Within DFT (r2SCAN), orthorhombic La₃Mg₃Al₈ (Immm, No. 71) is found to have a 5d orbital population per La atom (occupied states) of 2.5, a band center ε_5d − E_F of occupied La states of -2.01 eV, a 4f orbital population per La atom (occupied states) of 0.1, a band center ε_4f − E_F of occupied La states of -1.51 eV, a 3p orbital population per Al atom (occupied states) of 2.3 and a band center ε_3p − E_F of occupied Al states of -2.68 eV. the tetragonal ordered Ta₀.₅Nb₂.₅Sb(100) surface (P-4m2, No. 115) (terminated by a half-occupied layer of Nb, with Nb₂Sb beneath) was studied in DFT (r2SCAN), where its work function equals 3.75 eV. Within r²SCAN+rVV10 shifted to the HSE06 gap, tetragonal Tl₃Ge₂Br₂Cl₅ (I4/mmm, No. 139) is found to have a refractive index for 589 nm light polarised normal to the c axis of 2.63 and a n (E ∥ c, λ = 589 nm) of 2.69. β-In0.25Ga1.75O3/β-Al0.5In0.25Ga1.25O3 on β-In0.25Ga1.75O3(010) was studied in a dielectric-dependent hybrid with spin–orbit coupling, where its conduction band offset (β-Al₀.₅In₀.₂₅Ga₁.₂₅O₃ relative to β-In₀.₂₅Ga₁.₇₅O₃) equals 0.427 eV, its theoretical band gap of β-In₀.₂₅Ga₁.₇₅O₃ equals 4.75 eV and its theoretical band gap of β-Al₀.₅In₀.₂₅Ga₁.₂₅O₃ equals 5.07 eV. Within DFT (r2SCAN), tetragonal Sr₂Mn₂OTe₂F₂ (I4/mmm, No. 139) is found to have a volume per atom of 20.2 A^3/atom. Within r²SCAN+rVV10 shifted to the HSE06 gap, monoclinic VOF₃ (P2₁/c, No. 14) is found to have a photon energy at which the direct absorption coefficient reaches 1 μm⁻¹ of 4.55 eV, a theoretical offset of the absorption onset above the band gap of 0.08 eV, a photon energy at which the direct absorption coefficient reaches 10 μm⁻¹ of 4.87 eV, a direct-transition absorption coefficient α(589 nm) of 0.00 per μm and a η_max of an ideal 0.5 μm thick solar cell (direct transitions only) of 0.0 %. hexagonal Th₂ScB₆C₃ (P6/mmm, No. 191) was studied in DFT (r2SCAN), where its interband ε_2 averaged over 800–2500 nm equals 23. orthorhombic CsTeF₅ (Pnma, No. 62) was studied in DFT (r2SCAN), where its B/G equals 2.23, its compressional wave velocity equals 2.26 km/s, its v_t equals 1.20 km/s, its mean sound velocity v_m equals 1.34 km/s, its Debye characteristic temperature equals 147 K and its theoretical minimum κ_L equals 0.35 W/mK. Within rev-vdW-DF2, trigonal SnInAsSe (P3m1, No. 156) is found to have a volume per atom of 29.3 A^3/atom. Within rVV10, Sn3O4 (P21/c) (+2% uniaxial strain along [001]) is found to have a frequency of the lowest Γ-point optical mode (negative values denote imaginary frequencies) of 71.40 cm⁻¹. Holes in Ba3V2Se8 (R-3m) was studied in HSE06 with spin–orbit coupling, where its S (600 K, doping 1e+18 cm⁻³) equals 553 μV/K, its S (600 K, doping 1e+19 cm⁻³) equals 355 μV/K, its S (600 K, doping 1e+20 cm⁻³) equals 166 μV/K and its S (600 K, doping 1e+21 cm⁻³) equals 84 μV/K. Within HSE06 with spin–orbit coupling, monoclinic C₉H₉Br₂CuN₂ (C2/m, No. 12) (remark: The electrons are so heavy that they may hop rather than move in bands, which the calculation assumes) is found to have an undoped thermopower at 600 K with ∇T along the direction of best electrical conduction of -763 μV/K and an undoped thermopower at 900 K with ∇T along the direction of best electrical conduction of -520 μV/K. rhombohedral TaV₂N₃ (R32, No. 155) was studied in DFT (r2SCAN), where its DOS near E_F (about ±0.2 eV) equals 0.075 states/eV per atom, its G_VRH equals 254.1 GPa, its Young's modulus (Voigt–Reuss–Hill average) equals 613.9 GPa, its single-crystal elastic constant C11 equals 642.0 GPa, its single-crystal elastic constant C12 equals 210.9 GPa and its single-crystal elastic constant C13 equals 138.8 GPa. Within mBEEF, spinel Ni₂GeO₄ (7.5 GPa) is found to have a total magnetic moment per atom of 0.57 μB/atom. Within r²SCAN shifted to the HSE06 gap, monoclinic Ag₃IrF₇ (Cm, No. 8) is found to have a theoretical offset of the absorption onset above the band gap of 0.09 eV, a photon energy at which the direct absorption coefficient reaches 10 μm⁻¹ of 2.06 eV, a direct-transition absorption coefficient α(589 nm) of 14 per μm and a η_max of an ideal 0.5 μm thick solar cell (direct transitions only) of 25.0 %. Within DFT (r2SCAN), Y2Rh2Ag (P4/mbm) is found to have a G of 30.9 GPa, a Young's modulus of 84.4 GPa, a Poisson ratio (ν) of 0.37, a density ρ of 8.04 g/cc, a bulk modulus of elasticity of 106 GPa and a universal elastic anisotropy (A_U) of 0.30.